DFT results

Cd₃SeTe₂ [C222]; DFT (r2SCAN); a: 6.423 Å; lattice constant b: 19.23 Å; c-axis length: 6.413 Å
MgMnPdPt [I4̄m2]; DFT (r2SCAN); electronic density of states N(EF) with SO coupling: 0.23 per eV per atom
Sr₂Ca₂Zn₃ [R3̄m]; DFT (r2SCAN) (remark: metallic, and in good metals electrons carry most of the heat); Pugh's ratio B/G: 1.59; compressional wave velocity: 3.55 km s⁻¹; transverse sound velocity: 2.07 km s⁻¹; Debye velocity: 2.30 km s⁻¹; θ_Debye: 219 K; minimum lattice thermal conductivity: 0.44 W m-1 K-1
Rh₃AgCu₄ [P2/m]; DFT (r2SCAN); DOS within ~0.2 eV of EF: 0.771 states/eV per atom
cadmium dolomite (CdMgC₂O₆); DFT (r2SCAN); calculated minimum direct band gap: 5.292 eV
Ba₃Lu₄O₉ [R3], electrons; HSE06+SOC; maximum S²σ/τ at 300 K: 5.0 ×10¹⁰ W/(m K² s); maximum S²σ/τ at 600 K: 8.9 ×10¹⁰ W/(m K² s); maximum S²σ/τ at 900 K: 13 ×10¹⁰ W/(m K² s)
lithium orthotantalate [C2/m]; HSE06+BSE; ground-state direct-exciton binding energy: 1.042 eV; RI at 589 nm (incl. excitons): 2.070
VPd2 [Immm]; DFT (r2SCAN); vibrational Helmholtz energy A_vib at 50 K: 30 meV per atom; vibrational Helmholtz energy A_vib at 100 K: 27 meV per atom; vibrational Helmholtz energy A_vib at 200 K: 10 meV per atom; vibrational Helmholtz energy A_vib at 298 K: -19 meV per atom; vibrational Helmholtz energy A_vib at 600 K: -150 meV per atom; vibrational Helmholtz energy A_vib at 1000 K: -384 meV per atom
RbCeHgSe3 [Cmcm]; r2SCAN+rVV10; electric field gradient (EFG) Vzz at rubidium nuclei: -0.43 ×10²¹ V/m²; EFG asymmetry parameter η at the Rb site: 0.71; magnitude of CQ(Rb): 1.40 MHz; highest ν_NQR(Rb): 0.759 MHz
C₈H₆N₂O₂Te₄ [P1̄], (010)-plane biaxial strain: -3%; r2SCAN+D3(BJ); a: 4.115 Å; lattice constant b: 6.950 Å; c-axis length: 11.20 Å; density: 3.638 g/cm³; mean nearest-neighbour (NN) spacing: 1.364 Å; minimum distance from Te to its nearest neighbors: 2.037 Å
Sr₂CaAl₂Ge₂ [Immm]; DFT (r2SCAN); magnitude of CQ(Ca): 1.69 MHz; highest ν_NQR(Ca): 0.356 MHz; electric field gradient (EFG) Vzz at aluminum nuclei: -1.58 ×10²¹ V/m²; EFG asymmetry parameter η at the Al site: 0.52; magnitude of CQ(Al): 5.62 MHz; highest ν_NQR(Al): 1.61 MHz
C15H12ClNO5 [P-1]; hybrid DFT (HSE06); calculated minimum direct energy gap: 3.35 eV; calculated electronic band gap Eg with SOC included: 3.35 eV
CaNi2Pt [R-3m]; DFT (r2SCAN); net spin moment: 0.2 μB per atom
perovskite dysprosium orthogallate, 300 K; DFT (r2SCAN); 50% thermal conductivity accumulation frequency: 66 cm^-1; 90% thermal conductivity accumulation frequency: 218 cm^-1
In7RhGeO8 [F-43m], electrons; r2SCAN+SOC; maximum S²σ/τ at 300 K: 1.7 ×10¹⁰ W/(m K² s); maximum S²σ/τ at 600 K: 4.5 ×10¹⁰ W/(m K² s); maximum S²σ/τ at 900 K: 8.1 ×10¹⁰ W/(m K² s)
Ti₆RhPd [Pm3̄]; MS-PBEl; DOS within ~0.2 eV of EF: 1.399 states/eV per atom